Calculations on CsFeCr2O8 (space group C2/m) with r²SCAN+U yield a maximum spin moment within an atomic sphere of 3.99 μ_B. With r²SCAN+rVV10, we obtain for Mo$_{2}$Se$_{3}$Te (space group P$\bar{6}$m2) (300 K) a median group velocity v$_{g}$ of the heat carriers in the most thermally resistive direction of 1.4 km s⁻¹ and a median τ of heat-carrying phonons along the direction of lowest κ of 130 ps. With B3LYP, we obtain for HPd (space group Fm$\bar{3}$m) an elastic stiffness constant C$_{33}$ of 163 GPa, an elastic stiffness constant C$_{44}$ of 63.2 GPa and an elastic stiffness constant C$_{66}$ of 63.2 GPa. With r²SCAN, we obtain for Al2 Co1 Cu1 Ir2 V2 (space group P-4m2) an elastic stiffness constant C$_{11}$ of 369 GPa, an elastic stiffness constant C$_{12}$ of 96.3 GPa, an elastic stiffness constant C$_{13}$ of 198 GPa, an elastic stiffness constant C$_{33}$ of 267 GPa, an elastic stiffness constant C$_{44}$ of 140 GPa and an elastic stiffness constant C$_{66}$ of 36.9 GPa. Calculations on BaBiRuO6 (space group P312) with r²SCAN and HSE06 yield a maximum thickness-shear electromechanical coupling coefficient k² of 2.3 %, a maximum effective transverse piezoelectric stress constant of a clamped thin film of 0.56 C m⁻² and a largest energy harvesting figure of merit e$_{31}$,f²/ε of 1.9 GPa. Calculations on Ge incorporated on the Al site in non-crystalline Al$_{2}$O$_{3}$ with HSE06 (remark: this method missed its lab check; a learned potential made the glass) yield a standard deviation over sites of the vertical charge transition level above the VBM, charge +1 to 0 of 0.23 eV, a standard deviation over sites of the vertical charge transition level above the VBM, charge 0 to +1 of 0.44 eV, a standard deviation over sites of the vertical charge transition level above the VBM, charge 0 to -1 of 0.29 eV and a standard deviation over sites of the vertical charge transition level above the VBM, charge -1 to 0 of 0.62 eV. Calculations on the (331) face of Cu$_{4}$In$_{4}$PTe$_{7}$ (space group F$\bar{4}$3m) with r²SCAN yield a surface energy per unit area of 0.44 J/m^2. Calculations on PbHgGa2I8 (space group C2/m) with r²SCAN+rVV10 yield an enthalpy of formation of -0.49 eV per atom. Calculations on PtRu$_{2}$Ti (space group P4/mmm) with HSE06 yield a frequency of the lowest Γ-point optical mode (negative values denote imaginary frequencies) of 118.4 1/cm. With MACE-MPA-0 (machine-learned potential), we obtain for BC8 Si a frequency of the lowest Γ-point optical mode (negative values denote imaginary frequencies) of 116.9 1/cm. With r²SCAN, we obtain for La$_{4}$RuZn (space group C2/c) an enthalpy of formation of -0.21 eV per atom. Calculations on Mg$_{3}$NiO$_{4}$ (space group R$\bar{3}$m) with r²SCAN+U yield an enthalpy of formation of -2.60 eV per atom. Calculations on conduction electrons in BaGa$_{2}$O$_{4}$ (space group Ama2) with HSE06 + spin-orbit coupling yield a maximum power factor divided by relaxation time at 600 K of 7.1 ×10¹⁰ W/(m K² s) and a maximum power factor divided by relaxation time at 900 K of 13 ×10¹⁰ W/(m K² s). With r²SCAN shifted to the HSE06 gap + spin-orbit coupling, we obtain for At$_{3}$Cl$_{3}$Zr$_{2}$ (space group Amm2) a RI (long-wavelength limit) of 3.24, an ion-clamped dielectric constant of 10.5, a long-wavelength refractive-index anisotropy of 2.416, a refractive-index anisotropy at 589 nm of 1.968, a direct absorption onset at α = 1 μm⁻¹ of 0.77 eV and a calculated onset–gap separation (E$_{onset}$ − E$_{gap}$) of 0.07 eV. Calculations on Br$_{6}$CeLi$_{2}$Na (space group R3) with r²SCAN+U shifted to the HSE06 gap yield a RI (long-wavelength limit) of 1.69, an ion-clamped dielectric constant of 2.87, a refractive index at 589 nm of 1.71, a long-wavelength refractive-index anisotropy of 0.007, a refractive-index anisotropy at 589 nm of 0.008 and a constringence of 49. Calculations on AsSc$_{2}$Te (space group R3m) with r²SCAN yield a real part ε$_{1}$ of the complex permittivity for 633 nm light of 10 and an imaginary part of the dielectric function at 633 nm of 12. Calculations on non-crystalline Si$_{21.3}$Ge$_{9.1}$Ba$_{4.5}$O$_{65.2}$ with r²SCAN (remark: a learned potential made the glass) yield a zero-frequency dielectric constant of 6.346. Calculations on LiGaTeS (space group Cc) with r²SCAN yield a m$_{e}$* (8° from [001]) of 0.37 m₀, an electron mass parallel to the b-axis of 0.59 m₀ and an effective mass of electrons at an angle of 8° to the normal of the (100) plane of 1.1 m₀. Calculations on the (10$\bar{2}$) face of B$_{4}$O$_{12}$PrSc$_{3}$ (space group C2/c) (top layer a half layer of B$_{4}$O$_{12}$, then PrSc$_{3}$) with r²SCAN (remark: 4f levels left out) yield an energy of occupied surface states above the valence band maximum of 0.95 eV, an energy of the lowest unoccupied surface state below the CBM of 0.40 eV and a direction-averaged surface stress (tensile positive) of 0.7 N/m. Calculations on ScFeSi2 (space group Cmce) with r²SCAN (remark: metallic, and in good metals electrons carry most of the heat) yield a bulk-to-shear modulus ratio of 1.37, a longitudinal wave velocity of 7.65 km s⁻¹, a transverse speed of sound of 4.65 km s⁻¹, a Debye velocity of 5.14 km s⁻¹, a θ$_{Debye}$ of 634 K and a κ$_{L}$,min of 1.6 W/m·K. Calculations on CuZnP2O7 (space group P-1) with r²SCAN+U yield a maximum spin moment within an atomic sphere of 0.76 μ_B. With r²SCAN, we obtain for AuSi$_{3}$Sr$_{2}$ (space group Fmmm) an elastic stiffness constant C$_{11}$ of 185 GPa, an elastic stiffness constant C$_{12}$ of 24.2 GPa, an elastic stiffness constant C$_{13}$ of 43.4 GPa, an elastic stiffness constant C$_{22}$ of 106 GPa, an elastic stiffness constant C$_{23}$ of 23.5 GPa and an elastic stiffness constant C$_{33}$ of 185 GPa. Calculations on La$_{5}$Mg$_{8}$Sn$_{8}$ (space group C2/m) with r²SCAN yield an enthalpy of formation of -0.64 eV per atom. Calculations on Al$_{9}$Ba$_{6}$Zn (space group P3m1) with r²SCAN yield a magnetic moment of 0.00 μB per atom.